First-principles data

Within r2SCAN+U, Ba2LaCu2NbO8 (I4/mcm) is found to have a volume of the conventional unit cell of 761.0 Å³ and a number of atoms in the cell of 56.
Within GGA-PBEsol, AgDySb2 (P4/nmm, No. 129) is found to have a volume of the conventional unit cell of 187.5 Å³ and a number of formula units Z of 2.
In3GaP3Sb (Pm) was studied in DFT-LDA, where its volume of the conventional unit cell (8 atoms) equals 204.9 Å³.
YCu4Au (F-43m) was studied in r²SCAN, where its volume of the conventional unit cell (24 atoms) equals 353.0 Å³.
Within rMS-RPBEl, Sr2TeSe2 (I4/mmm) is found to have a volume of the conventional unit cell (Z = 2) of 324.2 Å³.
Within optB88-vdW, Cu3FeZr2 (R-3m, No. 166) (remark: doubtful) is found to have a volume of the conventional unit cell (hexagonal axes, Z = 3) of 262.5 Å³.
Within EAM (force field), CuPtCo (Imm2, No. 44) is found to have a volume of the conventional unit cell (6 atoms) of 72.86 Å³.
Within r²SCAN, ThAl2La6BaN6 (Amm2, No. 38) is found to have a volume of the conventional unit cell of 675.5 Å³, a number of atoms in the cell of 32 and a volume per atom of 21.11 Å³.
LuSi (Cmcm) was studied in SCAN, where its volume of the conventional unit cell (Z = 4) equals 156.2 Å³.
Within GGA-PBEsol, TaZrC2 (P-6m2, No. 187) is found to have a volume of the conventional unit cell (4 atoms) of 46.87 Å³.
Pd3NiCa2As4 (P-4m2, No. 115) was studied in r²SCAN, where its volume of the conventional unit cell (10 atoms) equals 185.1 Å³.
AlGaHgO4 (R3m, No. 160) was studied in GGA-PBEsol, where its volume of the conventional unit cell (hexagonal axes, Z = 3) equals 239.4 Å³.